Calculated properties

crystal  symmetry  functional  remark  result
Ir2Cr2C  No. 166  r2SCAN  -  volume of the unit cell (hexagonal axes) 171.0 Å³; number of formula units Z 3
Al4FeZr  No. 63  r2SCAN  -  unit-cell volume 388.1 Å³; number of formula units Z 4; volume per atom 16.17 Å³
Th4EuAs5  No. 12  r²SCAN+rVV10  -  volume of the unit cell (20 atoms) 542.2 Å³; volume per atom 27.11 Å³
ScAsTe  No. 62  r²SCAN+rVV10  -  conventional cell volume 266.4 Å³; number of formula units Z 4
InSrPbSbO6  No. 216  r2SCAN  -  unit-cell volume 545.5 Å³; number of atoms in the cell 40
Ba2MnZn2As2O2  I4/mmm  PBEsol  -  unit cell volume (18 atoms) 332.1 Å³; volume per atom 18.45 Å³
ScRbTe2  No. 166  AM05  -  volume of the unit cell (hexagonal axes) 401.6 Å³; number of formula units Z 3
Cu2CoRhAl7  C2  PET-OMat-S (machine-learned potential)  -  volume of the conventional unit cell 310.8 Å³; number of formula units Z 2
SnSTe  No. 10  r²SCAN+rVV10  -  cell volume (Z = 2) 168.2 Å³
Zn12Mn  No. 204  PBEsol  -  unit cell volume 374.1 Å³; number of atoms in the cell 26; volume per atom 14.39 Å³
Li2Pd3SC8  R-3m  MACE-MPA-0 (machine-learned potential)  doubtful: it relaxed to a cell whose proportions differ from the given one's by over 8%  cell volume V (hexagonal axes) 640.2 Å³; number of atoms in the cell 42
Al2FeCrMg2O8  No. 44  r2SCAN  not the ground state  volume of the unit cell (Z = 2) 277.0 Å³
HfTiV2Si4  Pmmm  MACE-MPA-0 (machine-learned potential)  -  unit cell volume (8 atoms) 114.7 Å³
Rh15OsGe8  No. 6  LDA  -  cell volume (Z = 1) 322.1 Å³
GaZn2Ti3  No. 123  PBEsol  -  cell volume (6 atoms) 89.40 Å³
In5Hf6Sb  No. 65  r2SCAN  -  unit cell volume (24 atoms) 514.9 Å³